Computed values

crystal	space group	functional	u_rms of F along c at 298 K [Å]	298 K rms displacement ⟨u_⊥c²⟩^(1/2) of fluorine atoms [Å]
AgLaCa2F8	I4/mmm, #139	r2SCAN	0.109	0.106